Calculated properties

With DFT-r2SCAN, we obtain for Mg₂Ni₃P (No. 166) a temperature coefficient of resistivity at 300 K of 0.39 % per K, a ρ(77 K) of 1.7 micro-ohm cm, a resistivity of a 8 nm nanowire along the most favorable of the three axes at 300 K of 15 micro-ohm cm, a current-weighted electron mean free path at 300 K of 7.3 nm, a Drude lifetime τD at T = 300 K of 12 fs and an electronic thermal conductivity κe at 300 K estimated using the Wiedemann-Franz law of 46 W/mK.
With DFT-r2SCAN, we obtain for Sc3GeS2 (Immm) a temperature coefficient of resistivity at 300 K of 0.39 % per K, a ρ(77 K) of 1.8 micro-ohm cm, a resistivity of a 8 nm nanowire along the most favorable of the three axes at 300 K of 30 micro-ohm cm, a current-weighted electron mean free path at 300 K of 10 nm, a Drude lifetime τD at T = 300 K of 15 fs and an electronic thermal conductivity κe at 300 K estimated using the Wiedemann-Franz law of 39 W/mK.
Calculations on Ru₂Si (No. 62) with DFT-r2SCAN yield a temperature coefficient of resistivity at 300 K of 0.38 % per K, a ρ(77 K) of 5.2 micro-ohm cm, a resistivity of a 8 nm nanowire along the most favorable of the three axes at 300 K of 35 micro-ohm cm, a current-weighted electron mean free path at 300 K of 3.6 nm, a Drude lifetime τD at T = 300 K of 9.5 fs and an electronic thermal conductivity κe at 300 K estimated using the Wiedemann-Franz law of 19 W/mK.
Calculations on 3R-CaGe2 (R-3m) with DFT-r2SCAN yield a temperature coefficient of resistivity at 300 K of 0.36 % per K, a ρ(77 K) of 8.3 micro-ohm cm, a resistivity of a 8 nm nanowire along the most favorable of the three axes at 300 K of 90 micro-ohm cm, a current-weighted electron mean free path at 300 K of 16 nm, a Drude lifetime τD at T = 300 K of 27 fs and an electronic thermal conductivity κe at 300 K estimated using the Wiedemann-Franz law of 14 W/mK.